r2SCAN meta-GGA gives the (100) face of yttrium iridium oxide (YIrO5) [#15] (O termination above O and YIrO) a half the trace of the surface stress tensor (tensile positive) of 0.0 N/m.
r2SCAN+rVV10 gives ordered ZnTe0.8Se0.2(11-20) [#156] (Zn5Te4Se termination above Zn5Te4Se) a half the trace of the surface stress tensor (tensile positive) of 0.3 N/m.